Simulation summary

CaPbTi<sub>2</sub>O<sub>6</sub> (space group Pmm2)
functional: PBEsol
unit-cell volume: 125.6 Å³
number of formula units Z: 1

calcium indium sulfide (space group P-3m1)
functional: HSE06
cell volume: 188.3 Å³
number of formula units Z: 1
volume per atom: 26.90 Å³